ordered Mg0.5Hg0.5Te (I-42d), mercury self-interstitial, growth conditions most conducive to defect formation | r2SCAN+rVV10 with HSE06 band edges (remark: further charges may be stable) | energy of formation for net charge +1 with the electron chemical potential at the VBM: 0.62 eV
BaSi2O2N2 (Pbcn), V on Si's site, in the growth that favours it most | r2SCAN with HSE06 band edges | energy of formation for net charge 0 with the electron chemical potential at the VBM: 1.85 eV | energy of formation for net charge -1 with the electron chemical potential at the VBM: 5.43 eV
Bi4Cu3La3 (I-43d), lanthanum self-interstitial, growth conditions most conducive to defect formation | r2SCAN+rVV10 with HSE06 band edges (remark: further charges may be stable) | energy of formation for net charge +4 with the electron chemical potential at the VBM: 5.14 eV | energy of formation for net charge +3 with the electron chemical potential at the VBM: 5.40 eV
strontium cyanate (R3c), substitutional sulfur impurity at the nitrogen site, 18b site (0.02, 0.12, 0.64), in equilibrium with the compound's decomposition products | r2SCAN with HSE06 band edges | energy of formation for net charge 0 with the electron chemical potential at the VBM: 4.25 eV | energy of formation for net charge -1 with the electron chemical potential at the VBM: 9.17 eV
RuYNaH6 (F-43m), substitutional praseodymium impurity at the sodium site, growth conditions most conducive to defect formation | r2SCAN with HSE06 band edges (remark: further charges may be stable) | energy of formation for net charge +2 with the electron chemical potential at the VBM: -5.42 eV
DyNa3Cl6 (P2_1/c), chlorine monovacancy, Wyckoff 4e, fractional coordinates (0.25, 0.69, 0.42), defect formation energy minimized over allowed chemical potentials | r2SCAN+rVV10 with HSE06 band edges | energy of formation for net charge +1 with the electron chemical potential at the VBM: -3.71 eV | energy of formation for net charge 0 with the electron chemical potential at the VBM: 1.49 eV | energy of formation for net charge -1 with the electron chemical potential at the VBM: 7.29 eV
hexagonal gallium(III) sulfide (P6_1), substitutional zinc impurity at the gallium site, Wyckoff 6a (0.01, 0.33, 0), at the chemical potential limit that most favors the defect | r2SCAN with HSE06 band edges (remark: further charges may be stable) | energy of formation for net charge 0 with the electron chemical potential at the VBM: 0.97 eV | energy of formation for net charge -1 with the electron chemical potential at the VBM: 1.76 eV
ZnBeGe2As4 (I-4), beryllium antisite on the zinc site, growth conditions most conducive to defect formation | r2SCAN with HSE06 band edges | energy of formation for net charge 0 with the electron chemical potential at the VBM: 0.00 eV
In3AsSe3 (Cm), arsenic monovacancy, growth conditions most conducive to defect formation | r2SCAN+rVV10 with HSE06 band edges (remark: further charges may be stable) | energy of formation for net charge 0 with the electron chemical potential at the VBM: 1.90 eV | energy of formation for net charge -1 with the electron chemical potential at the VBM: 2.25 eV | energy of formation for net charge -2 with the electron chemical potential at the VBM: 3.88 eV
ordered AgInTe1.5S0.5 (C2), indium antisite on the silver site, growth conditions most conducive to defect formation | r2SCAN+rVV10 with HSE06 band edges (remark: further charges may be stable) | energy of formation for net charge +2 with the electron chemical potential at the VBM: -0.27 eV | energy of formation for net charge +1 with the electron chemical potential at the VBM: 0.61 eV | energy of formation for net charge 0 with the electron chemical potential at the VBM: 1.41 eV
ordered Mg0.75Zn0.25S (P-43m), sulfur antisite on the zinc site, growth conditions most conducive to defect formation | r2SCAN with HSE06 band edges | energy of formation for net charge +3 with the electron chemical potential at the VBM: 1.07 eV | energy of formation for net charge +2 with the electron chemical potential at the VBM: 0.88 eV | energy of formation for net charge +1 with the electron chemical potential at the VBM: 1.24 eV | energy of formation for net charge 0 with the electron chemical potential at the VBM: 2.25 eV | energy of formation for net charge -1 with the electron chemical potential at the VBM: 4.60 eV | energy of formation for net charge -2 with the electron chemical potential at the VBM: 7.30 eV
monoclinic aluminum niobate, substitutional fluorine impurity at the oxygen site, 4i site at (0.14, 0, 0.03), under the growth conditions most favorable for the defect | r2SCAN with HSE06 band edges | energy of formation for net charge +1 with the electron chemical potential at the VBM: -3.27 eV | energy of formation for net charge 0 with the electron chemical potential at the VBM: 0.74 eV | energy of formation for net charge -1 with the electron chemical potential at the VBM: 6.39 eV
Al2Ca3P4 (C2/c), aluminum antisite on the phosphorus site, 8f (0.11, 0.33, 0.48), growth conditions giving the lowest defect formation energy | r2SCAN with HSE06 band edges (remark: further charges may be stable) | energy of formation for net charge -2 with the electron chemical potential at the VBM: 4.86 eV
GaCd2AgS4 (I-42m), substitutional silicon impurity at the gallium site, growth conditions most conducive to defect formation | r2SCAN with HSE06 band edges | energy of formation for net charge +1 with the electron chemical potential at the VBM: -0.91 eV | energy of formation for net charge 0 with the electron chemical potential at the VBM: 1.17 eV
chalcopyrite copper aluminum disulfide, hydrogen interstitial, growth conditions most conducive to defect formation | r2SCAN with HSE06 band edges (remark: further charges may be stable) | energy of formation for net charge +1 with the electron chemical potential at the VBM: 0.83 eV | energy of formation for net charge 0 with the electron chemical potential at the VBM: 2.20 eV | energy of formation for net charge -1 with the electron chemical potential at the VBM: 3.44 eV
CaB2C2 (I4/mcm), calcium monovacancy, growth conditions most conducive to defect formation | r2SCAN with HSE06 band edges | energy of formation for net charge 0 with the electron chemical potential at the VBM: 4.80 eV | energy of formation for net charge -1 with the electron chemical potential at the VBM: 4.82 eV | energy of formation for net charge -2 with the electron chemical potential at the VBM: 4.91 eV